First-principles data

formula; space group; system; theory; remark; formation energy (E_F = E_g/2) [eV]
tetragonal zinc tetraphosphide; No. 92; N substituting for P (N_P), 8b position, fractional coordinates 0.01, 0.9, 0.13, optimal growth conditions for forming the defect; r²SCAN with HSE06 band edges; further charges may be stable; 1.31